{"formula": "Nb2N", "sg": "R-3m, rhombohedral", "case": "8 GPa", "xc": "DFT-HSE06", "lowest optical phonon at the zone centre (negative if imaginary) [cm⁻¹]": 159.2}